TiAuS₂ [R3̄m] by DFT (r2SCAN) => volume of the conventional unit cell (hexagonal axes) 226.3 Å³, number of atoms in the cell 12
Sn₃NiCo₂La₃ [P6̄2m] by MACE-MPA-0 (machine-learned potential) => volume of the conventional unit cell (9 atoms) 195.9 Å³